Calculated properties

Pd3PtP2Te6 in P-3m1 / r²SCAN / conventional cell volume 282.2 Å³ / number of atoms in the cell 12
MnSi in Pm-3m / LDA / conventional cell volume 20.86 Å³ / number of formula units Z 1
tetragonal CsAlS4 in P4/ncc, #130 / r2SCAN+rVV10 / conventional cell volume (Z = 4) 665.3 Å³
monoclinic FePdOCl3 in Pm, #6 / r2SCAN+U+rVV10 / conventional cell volume (12 atoms) 223.0 Å³
orthorhombic ZrSiC2 in Pmn2_1, #31 / BEEF-vdW / conventional cell volume (8 atoms) 94.38 Å³
chalcopyrite AgInSe2 / HSE06 / conventional cell volume 452.5 Å³ / number of atoms in the cell 16
tetragonal TiZrSn2As2 in P4mm, #99 / PET-MAD-S 1.6 (machine-learned potential) / conventional cell volume 124.8 Å³ / number of formula units Z 1
NaLaTi2S6 in P4/mmm / PBEsol / conventional cell volume (10 atoms) 206.4 Å³